Simulation summary

| Crystal | Space group | Theory | Cell volume V [Å³] | Number of atoms in the cell | Volume per atom [Å³] |
|---|---|---|---|---|---|
| cubic FLaO | F-43m, #216 | r²SCAN | 189.2 | 12 | 15.77 |